Simulation summary

YMgRhAu intermetallic (space group No. 216) by r²SCAN => Im ε_inter at ħω = 0.5 eV 66, Im ε_inter at ħω = 0.75 eV 22, Im ε_inter at ħω = 1 eV 10, Im ε_inter at ħω = 1.25 eV 8.2, Im ε_inter at ħω = 1.5 eV 9.5, Im ε_inter at ħω = 2 eV 7.9